Computed values

formula & space group & system & theory & remark & result \\
\hline
monoclinic HfO2 & P21/c & C on O's site next to interstitial F & HSE06 & C_O–F_i can rearrange into a lower defect; the host may rearrange around F_i(0); F_i can rearrange into a lower defect & pairing energy for neutral defects (isolated defects minus complex) 3.64 eV \\
wurtzite GaN & P6$_{3}$mc & $\mathrm{Li_{Ga}}$-$\mathrm{C_{Ga}}$ complex & r2SCAN & - & pairing energy for ($\mathrm{C_{Ga}}$-$\mathrm{Li_{Ga}}$)$^{+1}$ formed from $\mathrm{C_{Ga}}^{+1}$ + $\mathrm{Li_{Ga}}^{0}$ (isolated defects minus complex) 1.33 eV; pairing energy for ($\mathrm{C_{Ga}}$-$\mathrm{Li_{Ga}}$)$^{0}$ formed from $\mathrm{C_{Ga}}^{+1}$ + $\mathrm{Li_{Ga}}^{-1}$ (isolated defects minus complex) 1.62 eV; pairing energy for ($\mathrm{C_{Ga}}$-$\mathrm{Li_{Ga}}$)$^{-1}$ formed from $\mathrm{C_{Ga}}^{+1}$ + $\mathrm{Li_{Ga}}^{-2}$ (isolated defects minus complex) 1.49 eV \\
argutite (GeO$_{2}$) & - & $\mathrm{V_{O}}$-$\mathrm{V_{Ge}}$ complex & HSE06 & v_Ge–v_O can rearrange into a lower defect; v_Ge can rearrange into a lower defect & pairing energy for ($\mathrm{V_{Ge}}$-$\mathrm{V_{O}}$)$^{-1}$ formed from $\mathrm{V_{Ge}}^{-3}$ + $\mathrm{V_{O}}^{+2}$ (isolated defects minus complex) 4.06 eV \\
bixbyite In$_{2}$O$_{3}$ & Ia$\bar{3}$ & $\mathrm{Si_{In}}$-$\mathrm{Al_{In}}$ complex & PBE0 & - & pairing energy for ($\mathrm{Al_{In}}$-$\mathrm{Si_{In}}$)$^{+2}$ formed from $\mathrm{Al_{In}}^{+1}$ + $\mathrm{Si_{In}}^{+1}$ (isolated defects minus complex) 0.54 eV; pairing energy for ($\mathrm{Al_{In}}$-$\mathrm{Si_{In}}$)$^{+1}$ formed from $\mathrm{Al_{In}}^{0}$ + $\mathrm{Si_{In}}^{+1}$ (isolated defects minus complex) 0.19 eV \\